First-principles data

Calculations on Al$_2$SSe$_2$ (space group Cc) (-1% biaxial strain in the (010) plane) with TASK yield a calculated energy band gap of 4.39 eV.

Calculations on P63/mmc WSe2(0001) on P63mc MgTe(10-10) with r2SCAN+rVV10 with HSE06 band edges yield a valence band offset ΔE$_v$ (positive if lower in MgTe) of 0.552 eV and a conduction band offset ΔE$_c$ (positive if lower in MgTe) of -1.15 eV.

Calculations on nickel orthogermanate (Ni$_2$GeO$_4$) (space group Fd-3m) with r2SCANh yield a calculated energy band gap of 3.43 eV.

With r2SCAN, we obtain for Ta$_3$W$_6$NbMo$_2$ (space group Immm) an electronic density of states near the Fermi level (within about 0.4 eV) of 0.474 states/eV per atom, a maximum zone-centre phonon frequency ω$_{max}$ of the modelled cell of 260.4 cm^-1 and a mixing energy relative to TaW$_2$Mo and TaW$_2$Nb in the Immm structure of -5.725 meV per atom.

With r2SCAN+rVV10 with HSE06 band edges, we obtain for tetragonal magnesium germanium arsenide (100)/cubic zirconia(111) a valence band offset ΔE$_v$ (positive if lower in ZrO$_2$) of 3.13 eV and a conduction band offset ΔE$_c$ (positive if lower in ZrO$_2$) of -0.35 eV.

With HSE06, we obtain for the (110) face of Ta$_2$W$_2$VC$_5$ (space group I4/mmm) (6.5 Å film) (remark: doubtful: it includes the strain energy of another functional's geometry) a surface energy per unit area of 1.42 J/m^2.

With r2SCAN shifted to the HSE06 gap, we obtain for BaPu(PO$_4$)$_2$ (space group C2/m) a direct optical absorption onset E$_{onset}$ at 1 μm⁻¹ of 3.87 eV, a calculated absorption onset relative to the band gap of 0.80 eV, a direct optical absorption onset E$_{onset}$ at 10 μm⁻¹ of 4.95 eV, a direct absorption coefficient at 589 nm of 0.00 per μm and a η$_{max}$ of an ideal 0.5 μm thick solar cell (direct transitions only) of 0.9 %.

With r2SCAN, we obtain for MnNiGe (space group P-62m) a CIELAB lightness L* of 75, a CIE 1976 a* coordinate of 1, a b* coordinate in CIELAB colour space of 0.00 and a C* of 1.

With r2SCAN+SOC, we obtain for Fe$_2$MnGa (space group I4/mmm) a spin magnetisation of 2.01 T.

With r2SCAN, we obtain for CoCr$_2$SeS$_3$ (space group Imm2) (at 300 K) a median mean free path (MFP) of heat-conducting phonons of 170 nm, a median group velocity of heat-carrying phonons of 3.1 km/s and a median lifetime of the phonons responsible for heat conduction of 46 ps.

Calculations on a monoclinic ScAl$_3$N$_4$(010) [wurtzite (11-20)]/orthorhombic indium vanadate (010) junction with r2SCAN+rVV10 yield a work of separation of 2.26 J/m^2, a shortest nearest-neighbor distance across the interface of 1.77 Å and an interface dipole potential step ΔV of -1.94 eV.

Calculations on Sr$_4$PSe$_2$Br (space group P2/m) with r2SCAN+rVV10 shifted to the HSE06 gap yield a refractive index along the b axis at 589 nm of 2.47, an index of refraction at 589 nm for light polarized 38° from the c-axis of 2.51 and a refractive index n at 19° from [100] (λ = 589 nm) of 2.61.

Calculations on NaVCl$_2$F$_4$ (space group C2/m) with r2SCAN yield a hole effective mass along the b axis of 4.2 m_e, a m$_h$ at 6° to [001] of 4.2 m_e and a valence-band hole effective mass at an angle of 6° to the reciprocal axis a* of 14 m_e.

With r2SCAN, we obtain for Sc2Co3Al (space group P63/mmc) a C$_{abs}$/V of a small sphere in water (400–700 nm) of 16 μm²/μm³ and a C$_{abs}$/V of a small sphere in water (700–1350 nm) of 4.4 μm²/μm³.

Calculations on SrPbHf$_2$O$_6$ (space group Imm2) with r2SCAN yield an effective mass of electrons along the crystallographic a axis of 0.42 m_e, a m$_e$* along b of 0.44 m_e and a c-axis electron effective mass of 0.85 m_e.

With r2SCAN, we obtain for LaCm(PO$_4$)$_2$ (space group I-4m2) an E$_{form}$ of -3.20 eV atom⁻¹.

Calculations on ZrTiPd (space group P4/nmm) (+1.6% biaxial strain in the (001) plane) with HSE06 yield a lowest Γ-point phonon frequency excluding acoustic modes (imaginary reported as negative) of 80.24 cm^-1.

Calculations on ScAg3As2O8 (space group C2/m) with HSE06 yield a unit-cell edge length a of 9.103 Å, a unit cell dimension b of 5.784 Å, a c lattice constant of 7.254 Å, a ρ of 5.635 g/cm³, a ⟨d$_{NN}$⟩ of 1.842 Å and a conventional unit-cell parameter β of 94.11 deg.

Calculations on CoAl$_4$ (space group R-3m) with r2SCAN yield a lowest Γ-point phonon frequency excluding acoustic modes (imaginary reported as negative) of 98.97 cm^-1.

With r2SCAN, we obtain for SrRhCuAs$_2$ (space group I-4m2) a strontium electric field gradient (V$_{zz}$) of -0.94 ×10²¹ V/m², a η of the EFG at Sr of 0.00, a magnitude of the Sr quadrupole coupling constant of 6.94 MHz, a maximum strontium nuclear quadrupole resonance (NQR) frequency of 1.16 MHz, a rhodium electric field gradient (V$_{zz}$) of 4.68 ×10²¹ V/m² and a η of the EFG at Rh of 0.00.

Calculations on $\mathrm{V_{Se}}^{×}$ (next to 3 Hf) in a sheet of Hf$_2$ZrSe$_6$ (27-atom cell) with HSE06 yield an electron affinity of 4.57 eV.

Calculations on Tl$_2$LaPuSe$_4$ (space group P2/m) with r2SCAN+rVV10 yield a hole effective mass along the b axis of 11 m_e and a m$_h$ at 14° to [001] of 47 m_e.

With r2SCAN+rVV10 shifted to the HSE06 gap, we obtain for Cu$_2$TeCl$_2$ (space group P-1) a refractive index in the long-wavelength limit of 4.64, an optical dielectric constant of 21.5, a zero-frequency electronic birefringence Δn(0) of 4.110, a birefringence at 589 nm of 0.926, a direct optical absorption onset E$_{onset}$ at 1 μm⁻¹ of 0.56 eV and a calculated absorption onset relative to the band gap of 0.12 eV.

Calculations on triclinic Ca2TiMoO6 (calcium titanium molybdenum oxide) (space group P-1) with r2SCAN+U yield an energy separation to the next valence band of the same spin of 0.01 eV.